First-principles data

When tetragonal Al3 Co2 Zn1(101) surface (P4/mmm, no. 123) (8.2 Å film) is calculated with PBEsol+DMFT, the Sommerfeld constant is 18.228 mJ/(mol K²).

We ran PBEsol+DMFT on orthorhombic B1 Fe1 Pt2 (Pnma, no. 62) (on the lattice of FeCo2B) and found that its Sommerfeld constant is 19.692 mJ/(mol K²).